First-principles data

r2SCAN meta-GGA predicts that TiW7 (space group P4/mmm) has an energy of formation of -0.1 eV/atom.
r²SCAN+rVV10 gives Ti3TeSe6 (space group P-3m1, no. 164) an energy of formation of -1.1 eV/atom.
r2SCAN meta-GGA gives K3CaNp2O9 (potassium calcium neptunium oxide) (space group P-3m1, no. 164) an energy of formation of -2.8 eV/atom.
MS1 gives Ni2Ge (space group P4/nmm) (remark: doubtful: it includes the strain energy of another functional's geometry) an energy of formation of -0.3 eV/atom. As measured, Ni2Ge (Pnma) has a formation enthalpy of -111 kJ/mol, or -0.383 eV/atom.